Compound, Symmetry, Method, Result
hexagonal Ca-Pd-Al compound CaPd2Al, P63/mmc, DFT-r2SCAN, Ca 3d partial density of states at the Fermi level per eV per Ca atom 0.28; Pd 4d partial density of states at the Fermi level per eV per Pd atom 0.14; Al 3p partial density of states at the Fermi level per eV per Al atom 0.54
Ba2PtAu, Fm-3m, DFT-r2SCAN, Ba 5d partial density of states at the Fermi level per eV per Ba atom 0.61; Pt 5d partial density of states at the Fermi level per eV per Pt atom 0.10; Au 5d partial density of states at the Fermi level per eV per Au atom 0.032
hexagonal Lu-Ag-Sn compound LuAgSn, P63mc, DFT-r2SCAN, Lu 5d partial density of states at the Fermi level per eV per Lu atom 0.23; Lu 4f partial density of states at the Fermi level per eV per Lu atom 0.00; Ag 4d partial density of states at the Fermi level per eV per Ag atom 0.027; Sn 5s partial density of states at the Fermi level per eV per Sn atom 0.004; Sn 5p partial density of states at the Fermi level per eV per Sn atom 0.083
orthorhombic Ca-Au-Ga compound Ca2AuGa5, Cmcm, DFT-r2SCAN, Ca 3d partial density of states at the Fermi level per eV per Ca atom 0.31; Au 5d partial density of states at the Fermi level per eV per Au atom 0.052; Ga 4s partial density of states at the Fermi level per eV per Ga atom 0.048; Ga 4p partial density of states at the Fermi level per eV per Ga atom 0.26
rhombohedral Sc3Hf5N8 (scandium hafnium nitride), R-3m, DFT-r2SCAN, Sc 3d partial density of states at the Fermi level per eV per Sc atom 0.31; Hf 5d partial density of states at the Fermi level per eV per Hf atom 0.41; N 2p partial density of states at the Fermi level per eV per N atom 0.081
alpha-manganese monoarsenide, P63/mmc, DFT-r2SCAN, Mn 3d partial density of states at the Fermi level per eV per Mn atom 0.42; As 4s partial density of states at the Fermi level per eV per As atom 0.022; As 4p partial density of states at the Fermi level per eV per As atom 0.30
tetragonal La-Y-Cu compound LaYCu, I4mm, DFT-r2SCAN, La 5d partial density of states at the Fermi level per eV per La atom 1.46; La 4f partial density of states at the Fermi level per eV per La atom 0.11; Y 4d partial density of states at the Fermi level per eV per Y atom 0.99; Cu 3d partial density of states at the Fermi level per eV per Cu atom 0.17
Cu3AsO4, I-42m, DFT-r2SCAN, Cu 3d partial density of states at the Fermi level per eV per Cu atom 0.53; As 4s partial density of states at the Fermi level per eV per As atom 0.005; As 4p partial density of states at the Fermi level per eV per As atom 0.009; O 2p partial density of states at the Fermi level per eV per O atom 0.085
HfZn3, P63/mmc, DFT-r2SCAN, Hf 5d partial density of states at the Fermi level per eV per Hf atom 1.13; Zn 3d partial density of states at the Fermi level per eV per Zn atom 0.017
Ti6In2CO, Fm-3m, DFT-r2SCAN, Ti 3d partial density of states at the Fermi level per eV per Ti atom 0.77; In 5s partial density of states at the Fermi level per eV per In atom 0.005; In 5p partial density of states at the Fermi level per eV per In atom 0.088; C 2p partial density of states at the Fermi level per eV per C atom 0.054; O 2p partial density of states at the Fermi level per eV per O atom 0.057
Ta3VRu2, P4/mmm, DFT-r2SCAN, Ta 5d partial density of states at the Fermi level per eV per Ta atom 0.33; V 3d partial density of states at the Fermi level per eV per V atom 0.84; Ru 4d partial density of states at the Fermi level per eV per Ru atom 0.34
Ag6ZnSb, P-1, DFT-r2SCAN, Ag 4d partial density of states at the Fermi level per eV per Ag atom 0.036; Zn 3d partial density of states at the Fermi level per eV per Zn atom 0.003; Sb 5s partial density of states at the Fermi level per eV per Sb atom 0.045; Sb 5p partial density of states at the Fermi level per eV per Sb atom 0.52
trigonal Ba-Pt compound Ba2Pt, P-3m1, r2SCAN+rVV10, Ba 5d partial density of states at the Fermi level per eV per Ba atom 0.44; Pt 5d partial density of states at the Fermi level per eV per Pt atom 0.031
orthorhombic YbAsS, Pnma, DFT-r2SCAN, Yb 5d partial density of states at the Fermi level per eV per Yb atom 0.11; Yb 4f partial density of states at the Fermi level per eV per Yb atom 3.48; As 4s partial density of states at the Fermi level per eV per As atom 0.020; As 4p partial density of states at the Fermi level per eV per As atom 0.32; S 3p partial density of states at the Fermi level per eV per S atom 0.14
Ca2LaInO, P4/mmm, DFT-r2SCAN, Ca 3d partial density of states at the Fermi level per eV per Ca atom 0.16; La 5d partial density of states at the Fermi level per eV per La atom 0.26; La 4f partial density of states at the Fermi level per eV per La atom 0.022; In 5s partial density of states at the Fermi level per eV per In atom 0.001; In 5p partial density of states at the Fermi level per eV per In atom 0.081; O 2p partial density of states at the Fermi level per eV per O atom 0.001
La3RhSn, Pnma, DFT-r2SCAN, La 5d partial density of states at the Fermi level per eV per La atom 0.83; La 4f partial density of states at the Fermi level per eV per La atom 0.077; Rh 4d partial density of states at the Fermi level per eV per Rh atom 0.14; Sn 5s partial density of states at the Fermi level per eV per Sn atom 0.018; Sn 5p partial density of states at the Fermi level per eV per Sn atom 0.33
monoclinic Pt2CrSe6 (platinum chromium selenide), C2/m, r2SCAN+rVV10, Pt 5d partial density of states at the Fermi level per eV per Pt atom 0.16; Cr 3d partial density of states at the Fermi level per eV per Cr atom 0.28; Se 4p partial density of states at the Fermi level per eV per Se atom 0.48
hexagonal Hf4AuInN2 (hafnium gold indium nitride), P-6m2, DFT-r2SCAN, Hf 5d partial density of states at the Fermi level per eV per Hf atom 0.45; Au 5d partial density of states at the Fermi level per eV per Au atom 0.10; In 5s partial density of states at the Fermi level per eV per In atom 0.015; In 5p partial density of states at the Fermi level per eV per In atom 0.13; N 2p partial density of states at the Fermi level per eV per N atom 0.059
CrPdPt4, Pmmm, DFT-r2SCAN, Cr 3d partial density of states at the Fermi level per eV per Cr atom 1.05; Pd 4d partial density of states at the Fermi level per eV per Pd atom 1.44; Pt 5d partial density of states at the Fermi level per eV per Pt atom 1.18
Y2Ni6Ge3, P-62m, DFT-r2SCAN, Y 4d partial density of states at the Fermi level per eV per Y atom 0.46; Ni 3d partial density of states at the Fermi level per eV per Ni atom 0.66; Ge 4s partial density of states at the Fermi level per eV per Ge atom 0.030; Ge 4p partial density of states at the Fermi level per eV per Ge atom 0.34
tetragonal Sr2Sc4As3O2, I4/mmm, DFT-r2SCAN, Sr 4d partial density of states at the Fermi level per eV per Sr atom 0.36; Sc 3d partial density of states at the Fermi level per eV per Sc atom 0.77; As 4s partial density of states at the Fermi level per eV per As atom 0.003; As 4p partial density of states at the Fermi level per eV per As atom 0.048; O 2p partial density of states at the Fermi level per eV per O atom 0.045
tetragonal Sc-Ta-Pd compound ScTaPd14, P4/mmm, DFT-r2SCAN, Sc 3d partial density of states at the Fermi level per eV per Sc atom 0.35; Ta 5d partial density of states at the Fermi level per eV per Ta atom 0.66; Pd 4d partial density of states at the Fermi level per eV per Pd atom 0.78
tetragonal Cs3Li2F6 (cesium lithium fluoride), I4/mmm, DFT-r2SCAN, F 2p partial density of states at the Fermi level per eV per F atom 0.69
rhombohedral Ca-Au compound Ca3Au4, R-3, DFT-r2SCAN, Ca 3d partial density of states at the Fermi level per eV per Ca atom 0.33; Au 5d partial density of states at the Fermi level per eV per Au atom 0.043